Simulation summary

Q: What does r2SCAN meta-GGA give for Hf2V3Si4 (space group P2_1/c)?
A: The cell volume V is 262.3 Å³ and the number of atoms in the cell is 18.